Computed values

Q: What does DFT-LDA give for Sn2Mo2S5Se3 in Cm?
A: The theoretical electronic gap between occupied and empty levels is 0.171 eV.

Task: estimate the mBJ result for the point defect Bi_Si in ordered Sn1.5Si1.5N4 in P-6 (1-in-6 replacement).
Answer: theoretical electronic gap between occupied and empty levels 0.000 eV

Task: estimate the BLYP result for Sb substituting for Se in chalcopyrite AgAlSe2 in I-42d (1 in 16).
Answer: theoretical electronic gap between occupied and empty levels 0.163 eV

Q: What does HSE06 hybrid DFT give for the point defect F_O (site 3 of 3) in RuLaBa2O6 in P-1 (1-in-24 replacement) (remark: not the ground state)?
A: The theoretical electronic gap between occupied and empty levels is 1.081 eV, the net magnetic moment of the simulation cell (spin only) is 11 μ_B and the maximum local spin moment is 1.880 μ_B.